Pnma NdGaO3(001) on Fm-3m MgS(100) by r²SCAN+rVV10 with HSE06 band edges (remark: 4f levels left out) => VBO (NdGaO3 − MgS) -2.04 eV, CBO (NdGaO3 − MgS) -0.20 eV
KLaRe2O6 (#65) by DFT-HSE06 => formation energy from the elements -2.06 eV atom⁻¹
larnite (Ca2SiO4), La at the Ca position (LaCa), site 4e, (x, y, z) = (0.02, 0.0, 0.3), μ limit with the lowest defect E_form by r²SCAN with HSE06 band edges (remark: further charges may be stable) => formation energy (charge +1, Fermi level at VBM) -3.77 eV
GdCu4Tl (#216) by DFT-r2SCAN => shortest Cu–Cu distance 2.55 Å, shortest Cu–Tl bond length 3.00 Å, shortest Gd–Cu bond length 3.00 Å
C5H9Br4Hg2NO2 (#1) by rVV10 (remark: doubtful: the cell isn't fully relaxed) => frequency of the lowest Γ-point optical mode (negative values denote imaginary frequencies) 19.95 cm⁻¹
Zn3MoN4 (Pmn21), -3% biaxial strain in the (001) plane, other dimensions held by DFT-PBEsol => mean in-plane stress σ∥ (positive = tensile) -12.45 GPa
(111)-oriented GaGe2Sb surface (#122) by r²SCAN+rVV10 => surface formation energy 0.90 J m-2
CdO (#156) by DFT-r2SCAN => electron DOS mass mde 0.050 m_0, effective density of states at the conduction band edge at room temperature 2.8e+17 cm⁻³, CB1–CB2 separation 1.24 eV, hole effective mass 2.1 m_0, valence-band density-of-states effective mass 2.8 m_0, effective DOS Nv (T = 300 K) 1.2e+20 cm⁻³